ZrNbC2 (space group R-3m) | DFT (r2SCAN) | majority-minus-minority spin polarisation of the current 0.00 % | lowest plasma frequency ω_p along any direction 5.55 eV | largest plasma energy ħω_p along any direction 5.99 eV | resistivity–MFP product 10.9 10⁻¹⁶ Ω m² | ρλ along the best axis 9.9 10⁻¹⁶ Ω m² | product of bulk resistivity and mean free path along the least favourable axis 11.5 10⁻¹⁶ Ω m²
Ti3PdAl4 (space group No. 123) | DFT (r2SCAN) | majority-minus-minority spin polarisation of the current 0.00 % | lowest plasma frequency ω_p along any direction 3.70 eV | largest plasma energy ħω_p along any direction 4.04 eV | resistivity–MFP product 13.2 10⁻¹⁶ Ω m² | ρλ along the best axis 12.0 10⁻¹⁶ Ω m² | product of bulk resistivity and mean free path along the least favourable axis 16.2 10⁻¹⁶ Ω m²